Formula, Symmetry, Functional, Result
B₅P₃As₂, R3m, GFN1-xTB (tight binding), "conventional cell volume (hexagonal axes, Z = 3) 372.0 Å³"
La₂PdZnAs₂O₂, P4̄m2, MACE-MPA-0 (machine-learned potential), conventional cell volume 147.6 Å³; number of atoms in the cell 8
CaIrN, P4₂/mmc, DFT-PBEsol, conventional cell volume 93.00 Å³; number of atoms in the cell 6
Au₂Mg, I4/mmm, MACE-MPA-0 (machine-learned potential), conventional cell volume (6 atoms) 109.5 Å³
Ba₂GaAl₇, P4̄m2, OFR2, conventional cell volume (10 atoms) 229.6 Å³
Sc₄AsP₂Se, P4/mmm, DFT (r2SCAN), conventional cell volume 156.2 Å³; number of atoms in the cell 8; volume per atom 19.53 Å³
Sr₅Al₉, R3̄m, DFT (r2SCAN), "conventional cell volume (hexagonal axes, Z = 3) 1060 Å³; volume per atom 25.23 Å³"
TiCuB, R3m, PET-OMat-S (machine-learned potential), conventional cell volume (hexagonal axes) 211.2 Å³; number of atoms in the cell 18
HfWCu₄, F4̄3m, PET-OMat-S (machine-learned potential), conventional cell volume (24 atoms) 332.5 Å³
gamma-InSe, -, PBEsol+D3, conventional cell volume (hexagonal axes) 341.8 Å³; number of formula units Z 6
YCuS₂, P2₁2₁2₁, DFT (r2SCAN), conventional cell volume (Z = 4) 320.2 Å³
Sr₄Te₃Cl₂, P3̄m1, vdW-DF-cx, conventional cell volume (Z = 1) 313.7 Å³; volume per atom 34.85 Å³
CaTiF₅, C2/c, SevenNet-0 (machine-learned potential), conventional cell volume (28 atoms) 431.3 Å³; volume per atom 15.40 Å³
CdHg₄SeTe₄, Imm2, PET-OMAD-S (machine-learned potential), conventional cell volume (20 atoms) 667.2 Å³
double perovskite Cs₂NaInCl₆, -, DFT (LDA), conventional cell volume (40 atoms) 1089 Å³
Al3NP2, P3m1, PET-OMAD-S (machine-learned potential), conventional cell volume 100.9 Å³; number of formula units Z 1; volume per atom 16.82 Å³
RbCuSe, Pnma, r²SCAN+rVV10, conventional cell volume (Z = 4) 323.3 Å³
SrSiO₃, C2/c, DFT (r2SCAN), conventional cell volume (Z = 8) 552.4 Å³
Ba₂ZnAsP, Ima2, MS1, conventional cell volume (20 atoms) 598.7 Å³
LaInO3, P3m1, SevenNet-l3i5 (machine-learned potential), conventional cell volume (Z = 1) 76.48 Å³
Cu₄CdHgBr₈, Amm2, GFN1-xTB (tight binding), conventional cell volume 783.3 Å³; number of formula units Z 2
Ba₂C₃, C2/m, r²SCAN+rVV10, conventional cell volume 202.9 Å³; number of formula units Z 2
HgCdSeTe, Pmm2, DFT (r2SCAN), conventional cell volume (4 atoms) 129.1 Å³
La₂RuSi, R3m, r²SCAN+rVV10, "conventional cell volume (hexagonal axes, Z = 3) 348.0 Å³"
TlMg3In5Te12, I-4, r²SCAN+rVV10, conventional cell volume (Z = 2) 1484 Å³
Mn2AuNiSb2, P-62m, SCAN, conventional cell volume 333.4 Å³; number of atoms in the cell 18
MgCAs₂, I4̄2d, hybrid DFT (HSE06), conventional cell volume (Z = 4) 276.6 Å³; volume per atom 17.29 Å³
Ag₃Sn, Pmm2, DFT (r2SCAN), conventional cell volume (Z = 1) 76.20 Å³; volume per atom 19.05 Å³
CuZr, Cmcm, MACE-MPA-0 (machine-learned potential), conventional cell volume (8 atoms) 142.2 Å³
Cs₂MoOCl₅, I4mm, hybrid DFT (HSE06), conventional cell volume 572.4 Å³; number of formula units Z 2
Si₅GeSn₄, I4̄m2, GFN1-xTB (tight binding), conventional cell volume 527.7 Å³; number of formula units Z 2
Ta₂O₅, Cmmm, DFT-PBE, conventional cell volume 198.3 Å³; number of formula units Z 2